Computed values

We ran r2SCAN+rVV10 with HSE06 band edges on the CdPSe₃/MoSe₂ vdW heterojunction (remark: this method failed a lab check: barrier for holes) and found that its band offset VBM(bottom layer) − VBM(top layer) is 0.609 eV. We ran r2SCAN+rVV10 with HSE06 band edges on the WSeTe/MoTe₂ vdW heterojunction (remark: this method failed a lab check: barrier for holes) and found that its band offset VBM(bottom layer) − VBM(top layer) is -0.371 eV. We ran r2SCAN+rVV10 with HSE06 band edges on WS2 on ZnPS3 (remark: this method failed a lab check: barrier for holes) and found that its band offset VBM(bottom layer) − VBM(top layer) is -0.937 eV. When the PtSTe/ZrSSe vdW heterojunction is calculated with r2SCAN+rVV10 with HSE06 band edges (remark: unreliable, as it has next to no gap; this method failed a lab check: barrier for holes), the band offset VBM(bottom layer) − VBM(top layer) is -1.114 eV. We ran r2SCAN+rVV10 with HSE06 band edges on the Mo₀.₅W₀.₅Se₂/WSe₂ vdW heterojunction (remark: this method failed a lab check: barrier for holes) and found that its band offset VBM(bottom layer) − VBM(top layer) is 0.182 eV. When the HfS₂/Mo₀.₇₅W₀.₂₅Se₂ vdW heterojunction is calculated with r2SCAN+rVV10 with HSE06 band edges (remark: this method failed a lab check: barrier for holes), the band offset VBM(bottom layer) − VBM(top layer) is 1.309 eV. We ran r2SCAN+rVV10 with HSE06 band edges on HfS3 on MoS2 (remark: this method failed a lab check: barrier for holes) and found that its band offset VBM(bottom layer) − VBM(top layer) is 0.325 eV. We ran r2SCAN+rVV10 with HSE06 band edges on the LaOBr/BiITe vdW heterojunction (remark: this method failed a lab check: barrier for holes) and found that its band offset VBM(bottom layer) − VBM(top layer) is 2.14 eV. When the ZrSSe/WS₂ vdW heterojunction is calculated with r2SCAN+rVV10 with HSE06 band edges (remark: this method failed a lab check: barrier for holes), the band offset VBM(bottom layer) − VBM(top layer) is 0.442 eV. When the LaOI/SiH vdW heterojunction is calculated with r2SCAN+rVV10 with HSE06 band edges (remark: this method failed a lab check: barrier for holes), the band offset VBM(bottom layer) − VBM(top layer) is 1.42 eV. When the Bi₂Te₂Se/ZrNBr vdW heterojunction is calculated with r2SCAN+rVV10 with HSE06 band edges (remark: this method failed a lab check: barrier for holes), the band offset VBM(bottom layer) − VBM(top layer) is -1.381 eV.